Calculated properties

Compound	Theory	Remark	Log10 of the doping limit per cm³
SnSe:Na ([Na] = 10^17.5 cm⁻³, growth temperature 520 °C, anion share 1)	HSE (33% exact exchange) defect energies in mass action	in holes, at the solubility limit	19.68
carbon-doped GaAs grown at 550 °C and anion share 0.8 with a dopant concentration of 10^15.5 cm⁻³	VASP (PBEsol)	in holes, at the solubility limit	16.40
crystal of germanium grown at 575 °C with gallium impurities at a density of 10^19.9 cm⁻³	our DFT code (r²SCAN)	in holes, at the solubility limit	20.73
CuGaO2, doped with 10^20.65 cm⁻³ Mg, grown at 1100 °C with anion share 0.8 and copper share 1	our DFT code (r²SCAN)	in holes, at the solubility limit	21.50
GaSb doped to 10^20.1 cm⁻³ with beryllium, grown at 700 °C in 10^−1 bar of hydrogen with the anion chemical potential a fraction 0.9 of the way from the anion-poor to the anion-rich limit, and subsequently annealed at 400 °C	VASP (PBEsol)	in holes, at the solubility limit	20.53
WS2, doped with 10^20.61 cm⁻³ Nb, grown at 1100 °C with anion share 0.9	our DFT code (r²SCAN)	in holes, at the solubility limit	20.87
crystal of CuAlO$_{2}$ with magnesium doping of 10^17.6 per cm³, thermally annealed at 550 °C following 1100 °C growth at anion share 0.6 and copper share 0 under hydrogen at 10^−0.5 bar	VASP (PBEsol)	hydrogen from H2 or its compound with the anion, whichever gives it the lower chemical potential; in holes, at the solubility limit	20.67
Si, doped with 10^20.4 cm⁻³ Ga and 10^20 cm⁻³ Sn, grown at 1200 °C with 10^−3 bar of hydrogen	our DFT code (r²SCAN)	in holes, at the solubility limit	20.51
MoSe$_{2}$:P ([P] = 10^17.5 cm⁻³, growth temperature 1025 °C, anion share 0.7)	our DFT code (r²SCAN)	in holes, at the solubility limit	18.42
4H-SiC:Ga ([Ga] = 10^19.4 cm⁻³, growth temperature 1200 °C, anion share 1)	VASP (PBEsol with hybrid band edges)	in holes, at the solubility limit	14.51
550 °C-annealed GaP with a GaAs content of 24% and beryllium doping of 10^17.25 cm⁻³ (growth conditions: 800 °C, anion share 0.4, 10^−1 bar hydrogen)	HSE (33% exact exchange) defect energies in mass action	in holes, at the solubility limit	19.10
MoSe$_{2}$:Nb ([Nb] = 10^20.6 cm⁻³, growth temperature 900 °C, anion share 0.8)	our DFT code (r²SCAN)	in holes, at the solubility limit	20.85
crystal of germanium grown at 900 °C with aluminum impurities at a density of 10^20.47 cm⁻³	our DFT code (r²SCAN)	in holes, at the solubility limit	20.84
crystal of silicon grown at 450 °C with boron impurities at a density of 10^18.7 cm⁻³	VASP (PBEsol with hybrid band edges)	in holes, at the solubility limit	17.55
SnS:Na ([Na] = 10^18.3 cm⁻³, growth temperature 350 °C, anion share 1)	HSE (33% exact exchange) defect energies in mass action	in holes, at the solubility limit	19.25
solid solution of 6 mol% GaSb in GaAs, Be-doped at a level of 10^19.28 cm⁻³, after growth at 590 °C with anion share 0.7	our DFT code (r²SCAN)	in holes, at the solubility limit	20.30